{"compound": "trigonal YMgPt2Ga2", "space_group": "P-3m1, No. 164", "method": "r2SCAN", "width of hyperbolic range [eV]": 0.00, "mean interband ε2 from 800 to 2500 nm": 26}
{"compound": "Ba2In17", "space_group": "R-3m", "method": "r2SCAN", "width of hyperbolic range [eV]": 0.00, "mean interband ε2 from 800 to 2500 nm": 90}
{"compound": "orthorhombic CuZnIn2", "space_group": "Amm2, No. 38", "method": "r2SCAN", "width of hyperbolic range [eV]": 0.00, "mean interband ε2 from 800 to 2500 nm": 47}
{"compound": "AgCu2GaTe4", "space_group": "I-42m", "method": "r²SCAN+rVV10", "width of hyperbolic range [eV]": 0.00, "mean interband ε2 from 800 to 2500 nm": 13}
{"compound": "YNiZn", "space_group": "Pmma", "method": "r2SCAN", "width of hyperbolic range [eV]": 0.00, "mean interband ε2 from 800 to 2500 nm": 45}
{"compound": "monoclinic In7GaSn4", "space_group": "C2/m, No. 12", "method": "r2SCAN", "width of hyperbolic range [eV]": 0.00, "mean interband ε2 from 800 to 2500 nm": 81}
{"compound": "rhombohedral CaBi3O6", "space_group": "R-3, No. 148", "method": "r2SCAN", "width of hyperbolic range [eV]": 1.14, "mean interband ε2 from 800 to 2500 nm": 1.1}
{"compound": "tetragonal CoPdZn2", "space_group": "P4/mmm, No. 123", "method": "r2SCAN", "width of hyperbolic range [eV]": 0.00, "mean interband ε2 from 800 to 2500 nm": 25}
{"compound": "monoclinic RhTe2S6", "space_group": "C2/m, No. 12", "method": "r²SCAN+rVV10", "width of hyperbolic range [eV]": 0.10, "mean interband ε2 from 800 to 2500 nm": 6.7}
{"compound": "tetragonal IrZn2", "space_group": "I4/mmm, No. 139", "method": "r2SCAN", "width of hyperbolic range [eV]": 0.00, "mean interband ε2 from 800 to 2500 nm": 12}
{"compound": "Ag4In2Al", "space_group": "Cm", "method": "r2SCAN", "width of hyperbolic range [eV]": 0.00, "mean interband ε2 from 800 to 2500 nm": 54}
{"compound": "tetragonal La2Pt4AlGe3", "space_group": "P-4m2, No. 115", "method": "r2SCAN", "width of hyperbolic range [eV]": 0.00, "mean interband ε2 from 800 to 2500 nm": 33}